{"compound": "KRuH2Cl8", "space_group": "P-1", "method": "HSE", "computed E_gap [eV]": 1.93}
{"compound": "C5H11KO8S", "space_group": "P21", "method": "r2SCAN and r2SCAN+rVV10", "refractive index nb (E ∥ b)": 1.571, "index of refraction (polarization at polar angle 66° from z, azimuth 0° from x)": 1.591, "index of refraction (polarization at polar angle 24° from z, azimuth 180° from x)": 1.599}
{"compound": "In3AsP2 (010)", "space_group": "Cc", "system": "outermost layer In2AsP, subsurface In2P2, from the bulk band edges", "method": "HSE", "surface ionization energy [eV]": 5.46}
{"compound": "Ca6SnO8", "space_group": "Fm-3m", "system": "O 1s core level, reference: IrO2, in space group 136", "method": "r²SCAN", "core-level binding energy referenced to the VBM [eV]": 527.49, "core-level ΔEb [eV]": -2.51, "initial-state component of the XPS chemical shift [eV]": -4.29, "BE shift due to core-hole screening [eV]": 1.78}